With DFT-PBEsol, we obtain for Co$_{2}$C in Pnnm (-0.75% [100] uniaxial strain) an E$_{strained}$ − E$_{unstrained}$ of 0.337 meV atom⁻¹ and a uniaxial stress (+ tensile, − compressive) of -1.633 GPa.
With r2SCAN+U+rVV10, we obtain for CsW$_{3}$Br$_{3}$Cl$_{4}$ in P$\bar{3}$1c (T/K = 300) a median MFP of heat-carrying phonons of 12 nm, a median group speed of heat-conducting phonon modes of 1.2 km s⁻¹ and a median heat-carrier lifetime of 8.6 ps.
With DFT (r2SCAN), we obtain for the $\mathrm{H_{i}}$-$\mathrm{F_{O}}$ associate in HfSiO$_{4}$ in I4$_{1}$/amd (remark: the host may rearrange around F_O–H_i(-2); the host may rearrange around F_O(-1)) an association energy (positive if bound) for ($\mathrm{F_{O}}$–$\mathrm{H_{i}}$)$^{2-}$ from $\mathrm{F_{O}}^{-}$ + $\mathrm{H_{i}}^{-}$ of -0.32 eV.
With DFT (r2SCAN), we obtain for Ba$_{2}$MgAg$_{2}$ in P4/mbm an electric field gradient V$_{zz}$ at Ba of -4.04 ×10²¹ V/m², a Ba-site field-gradient asymmetry parameter of 0.12, a size of the Ba NMR quadrupolar coupling C$_{Q}$ of 23.1 MHz, a highest Ba NQR frequency of 11.6 MHz, an electric field gradient V$_{zz}$ at Mg of 0.44 ×10²¹ V/m² and a Mg-site field-gradient asymmetry parameter of 0.00.
With r2SCAN+U, we obtain for CeZrV$_{2}$O$_{6}$ in R3 an E$_{hull}$ of 66 meV atom⁻¹ and a calculated density of 5.83 g/cm^3.
Calculations on CaCuMgF$_{6}$ in P$\bar{3}$1c with DFT (r2SCAN) yield an energy offset ΔE to the next same-spin valence band of 0.00 eV and a magnitude of the VBM offset between spin channels of 0.71 eV.
With DFT (r2SCAN), we obtain for La$_{5}$RhZn$_{4}$ in P4/mmm a density of electronic states at ε$_{F}$ of 0.88 per eV per atom.
With MACE-MPA-0 (machine-learned potential), we obtain for K$_{4}$RuO$_{4}$ in C2/m a bulk elastic modulus of 31 GPa.
With r2SCAN+U, we obtain for spinel CdCr$_{2}$O$_{4}$ in Fd$\bar{3}$m an E$_{hull}$ of 0.0 meV atom⁻¹ and a calculated density of 5.81 g/cm^3. As measured, it has a density of 5.79 g/cm³ (cubic, 290 K).
Calculations on Ag$_{3}$NbS$_{4}$ in Pmn2$_{1}$ with DFT (r2SCAN) yield a calculated E$_{g}$^dir of 1.69 eV.
With DFT (r2SCAN), we obtain for Mg$_{3}$Rh$_{5}$P$_{2}$ in P4/mbm an electric field gradient V$_{zz}$ at P of -2.65 ×10²¹ V/m² and a P-site field-gradient asymmetry parameter of 0.57.
Calculations on the (001) surface of CaIr2Ge2 in I4/mmm with DFT (r2SCAN) yield an electron work function of 2.27 eV.
With r2SCAN+rVV10, we obtain for BaEuMgTe$_{3}$ in Cmcm a mean Bader charge on barium atoms of 1.44 e, a mean Bader charge on europium atoms of 1.39 e, a mean Bader charge on magnesium atoms of 1.59 e and a mean Bader charge on tellurium atoms of -1.47 e.
With DFT (r2SCAN), we obtain for La$_{2}$CuAu$_{3}$Al$_{4}$ in P$\bar{4}$m2 a size of the Cu NMR quadrupolar coupling C$_{Q}$ of 6.23 MHz and a highest Cu NQR frequency of 3.12 MHz.
With DFT (r2SCAN), we obtain for ThCr2Si2-type NdIr$_{2}$Si$_{2}$ (remark: 4f moments left out) a net magnetization of 0.00 μ_B/atom.
Calculations on ordered Zr$_{0.5}$Ti$_{0.5}$Ga$_{3}$ in P4/mmm with DFT (r2SCAN) yield a plasma energy ħω_p of 6.74 eV, a root-mean-square Fermi velocity of 7.97 ×10⁵ m/s, a ρ$_{0λ}$ product of 9.27 ×10⁻¹⁶ Ω m², a lowest Drude plasma frequency of 6.73 eV, a Drude plasma energy (maximum over directions) of 6.75 eV and a resistivity–mean free path product along the best axis of 9.15 ×10⁻¹⁶ Ω m².
With hybrid DFT (HSE06), we obtain for K3Cu(CN)4 in R3c a calculated VBM–CBM gap of 5.60 eV.
With DFT (r2SCAN), we obtain for Sc$_{2}$Mg in Cmcm a nearest-neighbour bond length d(Sc–Mg) of 3.17 Å.
With r2SCAN+rVV10, we obtain for Sc$_{5}$Ni$_{2}$Bi in P4/mmm a calculated density of 5.80 g/cm^3, a cohesive energy per atom of 4.62 eV/atom and a D(E$_{F}$) of 0.714 per eV per atom.
Calculations on Ge$_{2}$ZrSnO$_{6}$ in P4/mmm with DFT-PBEsol yield a volume of 13.3 Å3/atom.
Calculations on KAuF$_{4}$ in I4/mcm with DFT (r2SCAN) yield an rms vibrational amplitude of potassium in the c direction at 298 K of 0.142 Å, a root-mean-square displacement of potassium perpendicular to the c axis at 298 K of 0.142 Å, an rms vibrational amplitude of gold in the c direction at 298 K of 0.127 Å, a root-mean-square displacement of gold perpendicular to the c axis at 298 K of 0.122 Å, an rms vibrational amplitude of fluorine in the c direction at 298 K of 0.181 Å and a root-mean-square displacement of fluorine perpendicular to the c axis at 298 K of 0.173 Å.
With r2SCAN + SOC, we obtain for negative charge carriers (e⁻) in Ag$_{9}$GaS$_{6}$ in P1 (remark: The undoped crystal's own electrons and holes change the coefficient by 10 μV/K or more up to 10¹⁸ per cm³ at 600 K and up to 10¹⁹ at 900 K, and the second set's often at heavier doping and lower temperature too. Those values hang on the gap, and on giving electrons and holes the same relaxation time. r2SCAN usually makes a gap too narrow. HSE06 gives these bands a gap of 0.89 eV) a Seebeck coefficient α for a doping density of 1e+18/cm³ at 600 K of -264 uV/K, a Seebeck coefficient α for a doping density of 1e+19/cm³ at 600 K of -149 uV/K and a Seebeck coefficient α for a doping density of 1e+20/cm³ at 600 K of -53 uV/K.
With DFT (r2SCAN), we obtain for KAg$_{2}$GaF$_{6}$ in P2$_{1}$/c an electric field gradient V$_{zz}$ at Ga of -1.93 ×10²¹ V/m², a Ga-site field-gradient asymmetry parameter of 0.38, a size of the Ga NMR quadrupolar coupling C$_{Q}$ of 7.97 MHz and a highest Ga NQR frequency of 4.08 MHz.
With r2SCAN+U+rVV10, we obtain for KAgCoCl$_{5}$ in C2/c a volume of 25.8 Å3/atom.